amorphous Si64Al21Ta15 oxynitride with 38% N by a learned potential -> dens. 3.686 g/cm3, number density 77.559 atoms/nm³, cation coordination number (average) 4.208
amorphous Bi16Nb15Te69 oxide by r2SCAN+rVV10 (remark: a learned potential made the glass) -> mass density ρm 5.90 g/cm3